Within PET-OMAD-S (machine-learned potential), AlTlS2 [No. 194] is found to have a unit cell volume (8 atoms) of 161.0 Å³.
LiNdS2 [No. 123] was studied in r2SCAN, where its unit cell volume (Z = 1) equals 90.04 Å³.
La4AlIn3Se8 [No. 8] was studied in PBEsol, where its unit cell volume equals 806.5 Å³, its number of formula units Z equals 2 and its volume per atom equals 25.20 Å³.
Within AM05, Mg2HgZn2Te5 [No. 160] is found to have a unit cell volume (hexagonal axes) of 943.0 Å³ and a number of formula units Z of 3.
Within LDA, CaF2 [Fm-3m] is found to have a unit cell volume of 151.1 Å³ and a number of atoms in the cell of 12.
YAlSe3 [P21/c] was studied in r2SCAN, where its unit cell volume (Z = 8) equals 1108 Å³ and its volume per atom equals 27.71 Å³.
Au2ZrTe3 [P21/m] was studied in r2SCAN+rVV10, where its unit cell volume equals 329.8 Å³ and its number of formula units Z equals 2.
BaB2ZrO6 [No. 148] was studied in PET-MAD-S 1.6 (machine-learned potential), where its unit cell volume (hexagonal axes, Z = 3) equals 393.9 Å³ and its volume per atom equals 13.13 Å³.
Within PBEsol, YInSe2 [No. 160] is found to have a unit cell volume (hexagonal axes) of 328.2 Å³ and a number of formula units Z of 3.
Within r2SCAN, K2SnF8 [C2/m] is found to have a unit cell volume (22 atoms) of 380.4 Å³ and a volume per atom of 17.29 Å³.
AsSeBr [No. 186] was studied in r2SCAN+D3(BJ), where its unit cell volume equals 154.2 Å³, its number of formula units Z equals 2 and its volume per atom equals 25.70 Å³.
HfTi3Ni4Si4 [No. 215] was studied in MACE-MPA-0 (machine-learned potential), where its unit cell volume equals 177.9 Å³ and its number of atoms in the cell equals 12.